DFT results

Crystal & Symmetry & Method & Remark & Result \\
\hline
Ta3SbN4O4 & Cm & PBEsol & - & cell volume V (Z = 2) 325.5 Å³ \\
low quartz (silica) & - & PET-OMat-S (machine-learned potential) & - & cell volume V (9 atoms) 119.6 Å³ \\
Cu-Ni-Ag-In compound CuNiAgIn2 & Cm, #8 & PET-OMat-S (machine-learned potential) & - & cell volume V (Z = 2) 180.6 Å³ \\
SnIr2Te2S & P21/c & r2SCAN+rVV10 & - & cell volume V (Z = 4) 501.6 Å³ \\
Sr2ZrTiO6 & I4/m & PBEsol & - & cell volume V (20 atoms) 254.7 Å³; volume per atom 12.73 Å³ \\
Ca2VN3 (calcium vanadium nitride) & C2/c, #15 & r²SCAN & - & cell volume V 670.6 Å³; number of formula units Z 8 \\
LiNbO3-type GaFeO3 & R3c & PET-OMat-S (machine-learned potential) & not the ground state & cell volume V (hexagonal axes, Z = 6) 310.6 Å³ \\
Cu-Au compound Cu7Au & P-6m2, #187 & PBEsol & - & cell volume V (8 atoms) 97.34 Å³ \\
C49 titanium disilicide & Cmcm, #63 & MS0 & - & cell volume V (Z = 4) 170.6 Å³; volume per atom 14.22 Å³ \\
Sb2S2Se & R-3m & PET-MAD-S 1.6+D3(BJ) (machine-learned potential) & - & cell volume V (hexagonal axes, Z = 3) 375.7 Å³ \\
W4Se5Te3 & P3m1, #156 & optB88-vdW & - & cell volume V 279.6 Å³; number of formula units Z 1 \\
CsScCdF6 (cesium scandium cadmium fluoride) & P312, #149 & LDA & - & cell volume V 162.9 Å³; number of formula units Z 1 \\